Calculated properties

We ran r2SCAN+rVV10 on Zr6RuRh (I4/mmm, no. 139) and found that its unit cell volume (Z = 2) is 319.2 Å³.
We ran rev-vdW-DF2 on N2S3O2 (C2/c, no. 15) and found that its unit cell volume (Z = 4) is 470.9 Å³.
We ran r2SCAN on Zn3Te2Cl2 (I213, no. 199) and found that its unit cell volume (28 atoms) is 735.3 Å³ and its volume per atom is 26.26 Å³.
We ran HSE06 on Ba2ZnTeO6 (R-3m, no. 166) and found that its cell volume V (hexagonal axes, Z = 6) is 845.4 Å³.
When Mg2HfNi3 (P-3m1, no. 164) is calculated with r2SCAN, the volume of the unit cell (6 atoms) is 86.58 Å³ and the volume per atom is 14.43 Å³.
We ran PET-OMat-S (machine-learned potential) on Zr2Ni3 (Cmce, no. 64) and found that its unit cell volume is 307.5 Å³ and its number of formula units Z is 4.
We ran vdW-DF3-opt1 on ruthenium and found that its volume of the conventional unit cell (2 atoms) is 26.91 Å³.
When Al7C3N3 (P63mc, no. 186) is calculated with r2SCAN, the unit cell volume is 286.8 Å³, the number of formula units Z is 2 and the volume per atom is 11.03 Å³.
We ran PBEsol on TaVS5 (I4mm, no. 107) and found that its unit cell volume (14 atoms) is 432.9 Å³ and its volume per atom is 30.92 Å³.
When Ba2Ti3O8 (Pmmn) is calculated with r2SCAN, the unit cell volume (26 atoms) is 333.1 Å³.
We ran PET-MAD-S 1.6 (machine-learned potential) on NaGaIn2Cl6 (R-3, no. 148) and found that its unit cell volume (hexagonal axes) is 781.8 Å³ and its number of formula units Z is 3.
When CrAu5 (Cmmm, no. 65) is calculated with HSE06, the volume of the conventional unit cell (12 atoms) is 207.7 Å³.